Calculated properties

With r2SCAN+rVV10, we obtain for Ba2CuHfPO3 in P4/nmm a shear modulus of 64 GPa and a Young's modulus of 161 GPa.